Q: What does r²SCAN give for ZrMn5Al [Pnma]?
A: The Zr 4d projected DOS at the Fermi level (states/eV per Zr atom) is 0.69, the Mn 3d projected DOS at the Fermi level (states/eV per Mn atom) is 0.47 and the Al 3p projected DOS at the Fermi level (states/eV per Al atom) is 0.16.

Task: estimate the r²SCAN result for Ti<sub>4</sub>GeSi<sub>7</sub> [I2<sub>1</sub>2<sub>1</sub>2<sub>1</sub>].
Answer: Ti 3d projected DOS at the Fermi level (states/eV per Ti atom) 0.75, Ge 4s projected DOS at the Fermi level (states/eV per Ge atom) 0.013, Ge 4p projected DOS at the Fermi level (states/eV per Ge atom) 0.13 and Si 3p projected DOS at the Fermi level (states/eV per Si atom) 0.12

Q: What does r²SCAN give for Hf<sub>6</sub>RhIr<sub>5</sub> [C2/m]?
A: The Hf 5d projected DOS at the Fermi level (states/eV per Hf atom) is 0.37, the Rh 4d projected DOS at the Fermi level (states/eV per Rh atom) is 0.27 and the Ir 5d projected DOS at the Fermi level (states/eV per Ir atom) is 0.16.

Task: estimate the r2SCAN+rVV10 result for ZnTe [Cmcm].
Answer: Zn 3d projected DOS at the Fermi level (states/eV per Zn atom) 0.012, Te 5s projected DOS at the Fermi level (states/eV per Te atom) 0.004 and Te 5p projected DOS at the Fermi level (states/eV per Te atom) 0.40

Task: estimate the r2SCAN+U result for K<sub>2</sub>Mn<sub>3</sub>(AsO<sub>4</sub>)<sub>3</sub> [C2/c].
Answer: Mn 3d projected DOS at the Fermi level (states/eV per Mn atom) 0.17, As 4s projected DOS at the Fermi level (states/eV per As atom) 0.002, As 4p projected DOS at the Fermi level (states/eV per As atom) 0.005 and O 2p projected DOS at the Fermi level (states/eV per O atom) 0.034

Q: What does r²SCAN give for SrPt<sub>2</sub>Ga<sub>5</sub> [Immm]?
A: The Sr 4d projected DOS at the Fermi level (states/eV per Sr atom) is 0.19, the Pt 5d projected DOS at the Fermi level (states/eV per Pt atom) is 0.18, the Ga 4s projected DOS at the Fermi level (states/eV per Ga atom) is 0.042 and the Ga 4p projected DOS at the Fermi level (states/eV per Ga atom) is 0.23.

Q: What does r²SCAN give for Ti4AsPN2 [P-6m2]?
A: The Ti 3d projected DOS at the Fermi level (states/eV per Ti atom) is 0.46, the As 4s projected DOS at the Fermi level (states/eV per As atom) is 0.007, the As 4p projected DOS at the Fermi level (states/eV per As atom) is 0.060, the P 3p projected DOS at the Fermi level (states/eV per P atom) is 0.047 and the N 2p projected DOS at the Fermi level (states/eV per N atom) is 0.026.

Task: estimate the r²SCAN result for LaZn9Ga3 [C2/m].
Answer: La 5d projected DOS at the Fermi level (states/eV per La atom) 0.51, La 4f projected DOS at the Fermi level (states/eV per La atom) 0.14, Zn 3d projected DOS at the Fermi level (states/eV per Zn atom) 0.008, Ga 4s projected DOS at the Fermi level (states/eV per Ga atom) 0.074 and Ga 4p projected DOS at the Fermi level (states/eV per Ga atom) 0.24